Calculated properties

formula & symmetry & theory & least plasma energy over polarisations [eV] & ratio of the second-greatest to the greatest of the three principal plasma energies & share of sunlight that a flat surface absorbs [%] & transmittance of daylight through a film 200 nm thick [%] & plasmonic quality −ε1/ε2 at 555 nm & reflectance at 555 nm [%] \\
\hline
monoclinic YCCl & C2/m & DFT-r2SCAN & 0.27 & 0.73 & 52 & 50 & 0.00 & 36 \\